DFT results

| crystal | space group | theory | result |
|---|---|---|---|
| GaMnRu₂ | R3̄m | DFT (PBEsol) | unit cell volume (hexagonal axes, Z = 3) 155.0 Å³ |
| Cu3Au-type Au₃Pd | - | DFT (LDA) | unit cell volume (Z = 1) 63.56 Å³ |